| Formula | Symmetry | Case | Functional | Result | experiment |
|---|---|---|---|---|---|
| MgS | Fm$\bar{3}$m, cubic | temperature: 300 | Boltzmann equation in PET-MAD, on a structure that the potential relaxed and DFT didn't | isotropic average of the lattice thermal conductivity κ$_{l}$ at 300 K from MLP-based BTE calculations 17.85 W/m-K; lattice thermal conductivity (LTC) along the highest-LTC direction, MLFF-based BTE, 300 K 17.85 W/m-K; Boltzmann-transport lattice thermal conductivity κ$_{l}$ along the poorest-conducting direction at 300 K from a machine-learned force field 17.85 W/m-K; lattice thermal conductivity anisotropy ratio κ$_{max}$/κ$_{min}$ at 300 K (BTE, machine-learned potential) 1.00; isotopically pure mean κ$_{L}$ at 300 K (MLIP, BTE) 18.81 W/m-K; average phonon linewidth-to-frequency ratio at 300 K from the Boltzmann transport equation with a machine-learned interatomic potential 1.31 % | - |
| Ba$_{3}$Co$_{2}$N$_{4}$Yb$_{2}$ | Pccn, orthorhombic | temperature: 300 | Boltzmann equation in PET-OMat, on a structure that the potential relaxed and DFT didn't | isotropic average of the lattice thermal conductivity κ$_{l}$ at 300 K from MLP-based BTE calculations 1.55 W/m-K; lattice thermal conductivity (LTC) along the highest-LTC direction, MLFF-based BTE, 300 K 1.77 W/m-K; Boltzmann-transport lattice thermal conductivity κ$_{l}$ along the poorest-conducting direction at 300 K from a machine-learned force field 1.27 W/m-K; lattice thermal conductivity anisotropy ratio κ$_{max}$/κ$_{min}$ at 300 K (BTE, machine-learned potential) 1.39; isotopically pure mean κ$_{L}$ at 300 K (MLIP, BTE) 1.56 W/m-K; average phonon linewidth-to-frequency ratio at 300 K from the Boltzmann transport equation with a machine-learned interatomic potential 3.16 % | - |
| Al$_{2}$N$_{4}$SnZn | P$\bar{4}$2m, tetragonal | temperature: 300, grain: 20 | Boltzmann equation in PET-MAD, on a structure that the potential relaxed and DFT didn't | isotropic average of the lattice thermal conductivity κ$_{l}$ at 300 K from MLP-based BTE calculations 76.85 W/m-K; lattice thermal conductivity (LTC) along the highest-LTC direction, MLFF-based BTE, 300 K 82.22 W/m-K; Boltzmann-transport lattice thermal conductivity κ$_{l}$ along the poorest-conducting direction at 300 K from a machine-learned force field 66.11 W/m-K; lattice thermal conductivity anisotropy ratio κ$_{max}$/κ$_{min}$ at 300 K (BTE, machine-learned potential) 1.24; isotopically pure mean κ$_{L}$ at 300 K (MLIP, BTE) 85.52 W/m-K; average phonon linewidth-to-frequency ratio at 300 K from the Boltzmann transport equation with a machine-learned interatomic potential 0.48 % | - |
| O$_{5}$SbTa | Cc, monoclinic | temperature: 300 | Boltzmann equation in PET-MAD, on a structure that the potential relaxed and DFT didn't | isotropic average of the lattice thermal conductivity κ$_{l}$ at 300 K from MLP-based BTE calculations 13.54 W/m-K; lattice thermal conductivity (LTC) along the highest-LTC direction, MLFF-based BTE, 300 K 17.29 W/m-K; Boltzmann-transport lattice thermal conductivity κ$_{l}$ along the poorest-conducting direction at 300 K from a machine-learned force field 10.29 W/m-K; lattice thermal conductivity anisotropy ratio κ$_{max}$/κ$_{min}$ at 300 K (BTE, machine-learned potential) 1.68; isotopically pure mean κ$_{L}$ at 300 K (MLIP, BTE) 13.56 W/m-K; average phonon linewidth-to-frequency ratio at 300 K from the Boltzmann transport equation with a machine-learned interatomic potential 1.20 % | - |
| SSeSn$_{2}$ | Pmc2$_{1}$, orthorhombic | temperature: 300 | Boltzmann equation in PET-MAD, on a structure that the potential relaxed and DFT didn't | isotropic average of the lattice thermal conductivity κ$_{l}$ at 300 K from MLP-based BTE calculations 1.95 W/m-K; lattice thermal conductivity (LTC) along the highest-LTC direction, MLFF-based BTE, 300 K 3.55 W/m-K; Boltzmann-transport lattice thermal conductivity κ$_{l}$ along the poorest-conducting direction at 300 K from a machine-learned force field 0.81 W/m-K; lattice thermal conductivity anisotropy ratio κ$_{max}$/κ$_{min}$ at 300 K (BTE, machine-learned potential) 4.36; isotopically pure mean κ$_{L}$ at 300 K (MLIP, BTE) 1.99 W/m-K; average phonon linewidth-to-frequency ratio at 300 K from the Boltzmann transport equation with a machine-learned interatomic potential 2.01 % | - |
| YAl(BO3)2 | R-3 | temperature: 300, grain: 20 | Boltzmann equation in PET-MAD, on a structure that the potential relaxed and DFT didn't | isotropic average of the lattice thermal conductivity κ$_{l}$ at 300 K from MLP-based BTE calculations 9.06 W/m-K; lattice thermal conductivity (LTC) along the highest-LTC direction, MLFF-based BTE, 300 K 9.22 W/m-K; Boltzmann-transport lattice thermal conductivity κ$_{l}$ along the poorest-conducting direction at 300 K from a machine-learned force field 8.75 W/m-K; lattice thermal conductivity anisotropy ratio κ$_{max}$/κ$_{min}$ at 300 K (BTE, machine-learned potential) 1.05; isotopically pure mean κ$_{L}$ at 300 K (MLIP, BTE) 9.13 W/m-K; average phonon linewidth-to-frequency ratio at 300 K from the Boltzmann transport equation with a machine-learned interatomic potential 1.59 % | - |
| Al$_{2}$KNaS$_{4}$ | Pbca, orthorhombic | temperature: 300 | Boltzmann equation in PET-MAD, on a structure that the potential relaxed and DFT didn't | isotropic average of the lattice thermal conductivity κ$_{l}$ at 300 K from MLP-based BTE calculations 1.29 W/m-K; isotopically pure mean κ$_{L}$ at 300 K (MLIP, BTE) 1.30 W/m-K; average phonon linewidth-to-frequency ratio at 300 K from the Boltzmann transport equation with a machine-learned interatomic potential 2.99 %; relative coherence contribution to the lattice thermal conductivity at 300 K (BTE, machine-learned potential) 32.03 %; 4ph share of the total scattering rate of heat-carrying phonons at 300 K (phonon BTE with an ML potential) 10.0 %; Λ$_{50}$ at 300 K (phonon BTE, MLIP) 18.9 nm | - |
| Cs2TlCuTiTe4 | P212121 | temperature: 300 | Boltzmann equation in PET-MAD, on a structure that the potential relaxed and DFT didn't | isotropic average of the lattice thermal conductivity κ$_{l}$ at 300 K from MLP-based BTE calculations 0.22 W/m-K; lattice thermal conductivity (LTC) along the highest-LTC direction, MLFF-based BTE, 300 K 0.31 W/m-K; Boltzmann-transport lattice thermal conductivity κ$_{l}$ along the poorest-conducting direction at 300 K from a machine-learned force field 0.17 W/m-K; lattice thermal conductivity anisotropy ratio κ$_{max}$/κ$_{min}$ at 300 K (BTE, machine-learned potential) 1.76; isotopically pure mean κ$_{L}$ at 300 K (MLIP, BTE) 0.23 W/m-K; average phonon linewidth-to-frequency ratio at 300 K from the Boltzmann transport equation with a machine-learned interatomic potential 5.38 % | - |
| Ni6GeO8 | Fm-3m | temperature: 300 | Boltzmann equation in PET-OMat, on a structure that the potential relaxed and DFT didn't | isotropic average of the lattice thermal conductivity κ$_{l}$ at 300 K from MLP-based BTE calculations 10.98 W/m-K; lattice thermal conductivity (LTC) along the highest-LTC direction, MLFF-based BTE, 300 K 10.98 W/m-K; Boltzmann-transport lattice thermal conductivity κ$_{l}$ along the poorest-conducting direction at 300 K from a machine-learned force field 10.98 W/m-K; lattice thermal conductivity anisotropy ratio κ$_{max}$/κ$_{min}$ at 300 K (BTE, machine-learned potential) 1.00; isotopically pure mean κ$_{L}$ at 300 K (MLIP, BTE) 11.15 W/m-K; average phonon linewidth-to-frequency ratio at 300 K from the Boltzmann transport equation with a machine-learned interatomic potential 2.34 % | - |
| GeSi | P$\bar{3}$m1, trigonal | temperature: 300 | Boltzmann equation in PET-MAD, on a structure that the potential relaxed and DFT didn't | isotropic average of the lattice thermal conductivity κ$_{l}$ at 300 K from MLP-based BTE calculations 38.59 W/m-K; lattice thermal conductivity (LTC) along the highest-LTC direction, MLFF-based BTE, 300 K 47.39 W/m-K; Boltzmann-transport lattice thermal conductivity κ$_{l}$ along the poorest-conducting direction at 300 K from a machine-learned force field 21.00 W/m-K; lattice thermal conductivity anisotropy ratio κ$_{max}$/κ$_{min}$ at 300 K (BTE, machine-learned potential) 2.26; isotopically pure mean κ$_{L}$ at 300 K (MLIP, BTE) 42.29 W/m-K; average phonon linewidth-to-frequency ratio at 300 K from the Boltzmann transport equation with a machine-learned interatomic potential 0.36 % | - |
| gamma-Zn3(PO4)2 | P21/c | temperature: 300 | Boltzmann equation in PET-MAD, on a structure that the potential relaxed and DFT didn't | isotropic average of the lattice thermal conductivity κ$_{l}$ at 300 K from MLP-based BTE calculations 1.27 W/m-K; lattice thermal conductivity (LTC) along the highest-LTC direction, MLFF-based BTE, 300 K 1.56 W/m-K; Boltzmann-transport lattice thermal conductivity κ$_{l}$ along the poorest-conducting direction at 300 K from a machine-learned force field 0.91 W/m-K; lattice thermal conductivity anisotropy ratio κ$_{max}$/κ$_{min}$ at 300 K (BTE, machine-learned potential) 1.70; isotopically pure mean κ$_{L}$ at 300 K (MLIP, BTE) 1.27 W/m-K; average phonon linewidth-to-frequency ratio at 300 K from the Boltzmann transport equation with a machine-learned interatomic potential 5.10 % | - |
| AlMgSbTe | Pna2$_{1}$, orthorhombic | temperature: 300 | Boltzmann equation in PET-MAD, on a structure that the potential relaxed and DFT didn't | isotropic average of the lattice thermal conductivity κ$_{l}$ at 300 K from MLP-based BTE calculations 10.53 W/m-K; lattice thermal conductivity (LTC) along the highest-LTC direction, MLFF-based BTE, 300 K 12.23 W/m-K; Boltzmann-transport lattice thermal conductivity κ$_{l}$ along the poorest-conducting direction at 300 K from a machine-learned force field 9.32 W/m-K; lattice thermal conductivity anisotropy ratio κ$_{max}$/κ$_{min}$ at 300 K (BTE, machine-learned potential) 1.31; isotopically pure mean κ$_{L}$ at 300 K (MLIP, BTE) 10.84 W/m-K; average phonon linewidth-to-frequency ratio at 300 K from the Boltzmann transport equation with a machine-learned interatomic potential 0.69 % | - |
| SeZn | F$\bar{4}$3m, cubic | temperature: 300, grain: 20 | Boltzmann equation in PET-MAD, on a structure that the potential relaxed and DFT didn't | isotropic average of the lattice thermal conductivity κ$_{l}$ at 300 K from MLP-based BTE calculations 21.61 W/m-K; lattice thermal conductivity (LTC) along the highest-LTC direction, MLFF-based BTE, 300 K 21.61 W/m-K; Boltzmann-transport lattice thermal conductivity κ$_{l}$ along the poorest-conducting direction at 300 K from a machine-learned force field 21.61 W/m-K; lattice thermal conductivity anisotropy ratio κ$_{max}$/κ$_{min}$ at 300 K (BTE, machine-learned potential) 1.00; isotopically pure mean κ$_{L}$ at 300 K (MLIP, BTE) 23.00 W/m-K; average phonon linewidth-to-frequency ratio at 300 K from the Boltzmann transport equation with a machine-learned interatomic potential 0.88 % | thermal conductivity 18 W/(m K) (polycrystal, CVD) |
| BiRuSe | P2$_{1}$/c, monoclinic | temperature: 300 | Boltzmann equation in PET-MAD, on a structure that the potential relaxed and DFT didn't | isotropic average of the lattice thermal conductivity κ$_{l}$ at 300 K from MLP-based BTE calculations 11.45 W/m-K; lattice thermal conductivity (LTC) along the highest-LTC direction, MLFF-based BTE, 300 K 11.82 W/m-K; Boltzmann-transport lattice thermal conductivity κ$_{l}$ along the poorest-conducting direction at 300 K from a machine-learned force field 11.11 W/m-K; lattice thermal conductivity anisotropy ratio κ$_{max}$/κ$_{min}$ at 300 K (BTE, machine-learned potential) 1.06; isotopically pure mean κ$_{L}$ at 300 K (MLIP, BTE) 11.70 W/m-K; average phonon linewidth-to-frequency ratio at 300 K from the Boltzmann transport equation with a machine-learned interatomic potential 0.42 % | - |
| Na$_{2}$NbO$_{4}$Ta | P$\bar{6}$m2, hexagonal | temperature: 300 | Boltzmann equation in PET-MAD, on a structure that the potential relaxed and DFT didn't | isotropic average of the lattice thermal conductivity κ$_{l}$ at 300 K from MLP-based BTE calculations 29.97 W/m-K; lattice thermal conductivity (LTC) along the highest-LTC direction, MLFF-based BTE, 300 K 42.47 W/m-K; Boltzmann-transport lattice thermal conductivity κ$_{l}$ along the poorest-conducting direction at 300 K from a machine-learned force field 4.98 W/m-K; lattice thermal conductivity anisotropy ratio κ$_{max}$/κ$_{min}$ at 300 K (BTE, machine-learned potential) 8.52; isotopically pure mean κ$_{L}$ at 300 K (MLIP, BTE) 29.98 W/m-K; average phonon linewidth-to-frequency ratio at 300 K from the Boltzmann transport equation with a machine-learned interatomic potential 1.00 % | - |
| Ga$_{2}$GeMgN$_{4}$ | I$\bar{4}$, tetragonal | temperature: 300 | Boltzmann equation in PET-MAD, on a structure that the potential relaxed and DFT didn't | isotropic average of the lattice thermal conductivity κ$_{l}$ at 300 K from MLP-based BTE calculations 83.43 W/m-K; lattice thermal conductivity (LTC) along the highest-LTC direction, MLFF-based BTE, 300 K 83.71 W/m-K; Boltzmann-transport lattice thermal conductivity κ$_{l}$ along the poorest-conducting direction at 300 K from a machine-learned force field 82.86 W/m-K; lattice thermal conductivity anisotropy ratio κ$_{max}$/κ$_{min}$ at 300 K (BTE, machine-learned potential) 1.01; isotopically pure mean κ$_{L}$ at 300 K (MLIP, BTE) 91.22 W/m-K; average phonon linewidth-to-frequency ratio at 300 K from the Boltzmann transport equation with a machine-learned interatomic potential 0.38 % | - |